Calculated properties

1. ZrTiRu2Rh2Al2 [P4mm]: DFT-r2SCAN cutoff MFP giving half of the total lattice thermal conductivity at 300 K by the BTE with the r2SCAN meta-GGA 52.4 nm, Γ_4ph/Γ_total of heat-carrying phonons at 300 K (r2SCAN, BTE) 3.0 %
2. Ca2MnTiO6 [P21/c, No. 14]: DFT-r2SCAN cutoff MFP giving half of the total lattice thermal conductivity at 300 K by the BTE with the r2SCAN meta-GGA 27.4 nm, Γ_4ph/Γ_total of heat-carrying phonons at 300 K (r2SCAN, BTE) 7.1 %
3. Cu2GaTe3 [Cc, No. 9]: DFT-r2SCAN cutoff MFP giving half of the total lattice thermal conductivity at 300 K by the BTE with the r2SCAN meta-GGA 184.6 nm, Γ_4ph/Γ_total of heat-carrying phonons at 300 K (r2SCAN, BTE) 17.6 %
4. MgSb2Te4 [R-3m]: r2SCAN+rVV10 cutoff MFP giving half of the total lattice thermal conductivity at 300 K by the BTE with the r2SCAN meta-GGA 14.3 nm, Γ_4ph/Γ_total of heat-carrying phonons at 300 K (r2SCAN, BTE) 9.5 %